{"compound": "La3BiS6", "space_group": "P21/m", "system": "temperature: 900, bands: hse06, carriers: holes, doping: 19", "method": "AMSET without the carriers' screening of phonons (r2SCAN's bands fitted to HSE06's, with spin-orbit coupling)", "p-type Seebeck coefficient S (10¹⁹ cm⁻³, 900 K, AMSET) [uV/K]": 503, "p-type PF_max (AMSET, 900 K) [μW/(cm K²)]": 2.5, "doping-optimised p-type AMSET power factor along the most favourable axis at 900 K [μW/(cm K²)]": 4.0, "p-type power factor anisotropy at 900 K (AMSET, best-axis peak over worst-axis value at the same doping)": 6.4, "peak p-type ZT at 900 K with an assumed lattice thermal conductivity": 0.21}
{"compound": "GaHfNi₂", "space_group": "No. 194", "method": "DFT (r2SCAN)", "remark": "metallic, and in good metals electrons carry most of the heat", "Pugh's ductility index (B/G)": 2.24, "speed of longitudinal sound waves [km/s]": 5.08, "shear-wave speed c_s [km/s]": 2.69, "average elastic wave velocity v_m [km/s]": 3.01, "Debye characteristic temperature [K]": 370, "minimum phonon thermal conductivity [W/(m K)]": 1.0}
{"compound": "CuSbAs₂", "space_group": "No. 122", "method": "r2SCAN+rVV10", "resistivity–mean free path product along the worst axis [×10⁻¹⁶ Ω m²]": 126}
{"compound": "Sr₃P₄", "space_group": "No. 43", "system": "Si-on-P substitution, at (0.08, 0.5, 1.0) on the 16b Wyckoff position", "method": "hybrid DFT (HSE06)", "(+1/0) level relative to the valence band maximum [eV]": 0.40, "(+1/0) level's depth below the conduction band minimum [eV]": 1.09, "(0/-1) level relative to the valence band maximum [eV]": 0.84, "(0/-1) level's depth below the conduction band minimum [eV]": 0.65}